ilmenite-type TiSnO3 by r²SCAN+U+rVV10 => magnetic moment 0.00 μB per atom
BaMnZnF6 (P312, trigonal) by LDA+U => magnetic moment 0.56 μB per atom
NiPt3Be2 (P4/mmm, tetragonal) by DFT-r2SCAN => magnetic moment 0.00 μB per atom
NaZr2TiSe6 (P-31m, trigonal) by DFT-r2SCAN => magnetic moment 0.00 μB per atom